Simulation summary

LaBiO4 in C2/c, (001) surface, 10.3 Å film by DFT-HSE06 → mean nearest-neighbor separation 2.111 angstrom, film thickness (nucleus to nucleus) 9.472 angstrom, closest atom–atom distance 1.995 angstrom